When BaNb2O6 (Pmma) is calculated with r2SCAN+rVV10, the cell volume (18 atoms) is 251.6 Å³.

When Ti4Nb4Se3S (I4mm) is calculated with r2SCAN+D3(BJ), the cell volume is 428.5 Å³ and the number of formula units Z is 2.

We ran PBEsol on fluorite-type PtAl2 and found that its cell volume (12 atoms) is 205.0 Å³.

We ran PBEsol on BaSr2Te2S (C2/c) and found that its cell volume is 834.8 Å³, its number of atoms in the cell is 24 and its volume per atom is 34.79 Å³.

We ran PBE on Zn5Sb (R32) and found that its cell volume (hexagonal axes, 18 atoms) is 356.8 Å³.

When In4SnSe8 (P-4) is calculated with r2SCAN+rVV10, the cell volume (13 atoms) is 381.2 Å³.

When ZrPtZn2 (Cmcm) is calculated with SOGGA, the cell volume (16 atoms) is 255.4 Å³.

We ran r2SCAN on Dy2Ge3O9 (P-1) and found that its cell volume is 322.8 Å³ and its number of atoms in the cell is 28.